Formula & Symmetry & Method & Remark & Result \\
\hline
Ag2 S1 Sc2 Se3 & #5 & SG4 & - & unit cell volume 401.0 Å³; number of formula units Z 2 \\
Ga1 Hg2 Na1 Te4 & #121 & HSE06+D3 & - & unit cell volume (Z = 2) 524.3 Å³; volume per atom 32.77 Å³ \\
Ta3TeS & Cmcm & rev-vdW-DF2 & - & unit cell volume (Z = 4) 419.0 Å³ \\
C6 Gd1 La2 V2 & #139 & PBE+U & - & unit cell volume 323.8 Å³; number of formula units Z 2 \\
As1 S5 Zr4 & #12 & DFT (r2SCAN) & - & unit cell volume 434.2 Å³; number of formula units Z 2; volume per atom 21.71 Å³ \\
2H-NbTe2 & P63/mmc & r2SCAN+rVV10 & - & unit cell volume (6 atoms) 164.7 Å³ \\
Fe3Co2Pd & Cmmm & PET-OMat-S (machine-learned potential) & - & unit cell volume 148.9 Å³; number of atoms in the cell 12 \\
TaNbC2 & R-3m & DFT (LDA) & - & unit cell volume (hexagonal axes, 12 atoms) 129.6 Å³; volume per atom 10.80 Å³ \\
LaAuAs & P63/mmc & hybrid DFT (HSE06) & - & unit cell volume (Z = 2) 142.7 Å³ \\
Y3Ni11Ge4 & P63/mmc & DFT (r2SCAN) & - & unit cell volume 502.9 Å³; number of formula units Z 2 \\
Cd1 P1 & #61 & PET-MAD-S 1.6 (machine-learned potential) & - & unit cell volume (Z = 8) 343.8 Å³; volume per atom 21.49 Å³ \\
MnTe5 & Cmmm & r2SCAN+rVV10 & - & unit cell volume (Z = 2) 367.4 Å³ \\
Ag3 Br2 Cl2 & #2 & DFT (PBEsol) & - & unit cell volume 164.6 Å³; number of atoms in the cell 7; volume per atom 23.51 Å³ \\
spinel Cu$_{2}$GeO$_{4}$ & #141 & DFT (r2SCAN) & - & unit cell volume 302.7 Å³; number of atoms in the cell 28; volume per atom 10.81 Å³ \\
In2Ga2AlP2As3 & Cm & DFT (r2SCAN) & - & unit cell volume 476.9 Å³; number of formula units Z 2 \\
As1 Cr1 Ti1 & #189 & r2SCAN+rVV10 & - & unit cell volume 132.8 Å³; number of formula units Z 3 \\
MgRu2Si2 & I4/mmm & DFT (PBE) & - & unit cell volume 159.3 Å³; number of atoms in the cell 10 \\
Al1 Nb1 O4 & #14 & DFT (r2SCAN) & - & unit cell volume (12 atoms) 112.9 Å³; volume per atom 9.407 Å³ \\
Ba1 O6 Pb1 Sn2 & #38 & DFT (PBE) & - & unit cell volume 289.2 Å³; number of formula units Z 2 \\
Ca3RhBi3 & C2/m & r2SCAN+rVV10 & - & unit cell volume 783.7 Å³; number of atoms in the cell 28 \\
As2 Mn1 Ni1 & #164 & DFT (PBE) & not the ground state & unit cell volume 59.83 Å³; number of formula units Z 1 \\
chalcopyrite AgGaS$_{2}$ & - & revTPSS & - & unit cell volume 346.9 Å³; number of atoms in the cell 16 \\
Al1 Ga2 N4 Sc1 & #6 & PET-OMat-S (machine-learned potential) & - & unit cell volume (8 atoms) 97.34 Å³ \\
Co2CuAgAl4 & C222 & MS-B86bl & - & unit cell volume (Z = 2) 209.0 Å³ \\